Task: estimate the r²SCAN result for Ti3VNi2 (Fd-3m) (remark: the magnetic order is undecided).
Answer: total spin moment 2.71 μB/formula unit

Task: estimate the r²SCAN result for La2Co5C3 (No. 127).
Answer: magnetic moment 4.71 μB/formula unit

Q: What does DFT-LDA give for YOsH6 (No. 166)?
A: The magnetic moment is 0.28 μB/formula unit.

Q: What does r²SCAN give for farringtonite Mg3(PO4)2 (No. 14)?
A: The total magnetic moment is 0.00 μB/formula unit.

Task: estimate the HSE result for Ca3Cu12Sn16VO48 (No. 42) (remark: the magnetic order is undecided).
Answer: magnetic moment 9.00 μB/formula unit

Task: estimate the rVV10 result for ZnNi2Br6 (No. 162) (remark: another spin order may be lower).
Answer: total magnetic moment per formula unit 4.00 μB

Q: What does GGA-PBE give for TiMnFe (No. 63)?
A: The net magnetic moment is 0.00 μB per formula unit.

Task: estimate the HSE result for Ti(CO3)2 (No. 205).
Answer: magnetic moment per formula unit 0.00 μB

Task: estimate the r²SCAN result for full-Heusler Ru2TiSn.
Answer: magnetic moment 0.00 μB per formula unit

Task: estimate the r²SCAN+rVV10 result for GaAsO4 (No. 113).
Answer: total magnetic moment per formula unit 0.00 μB

Q: What does r²SCAN give for Cr5Rh6As (No. 71)?
A: The magnetic moment is 0.00 μB per formula unit.

Task: estimate the GGA-PBE result for Y2RuIrGa2 (No. 11).
Answer: magnetic moment 0.00 μB per formula unit